First-principles data

r2SCAN run on Y2ScGaO (P4/mmm) finished: resistivity times mean free path along worst axis = 14.2 ×10⁻¹⁶ Ω m²
r2SCAN run on Cu₂Pt₂Ta (C2/m, No. 12) finished: resistivity times mean free path along worst axis = 49.5 ×10⁻¹⁶ Ω m²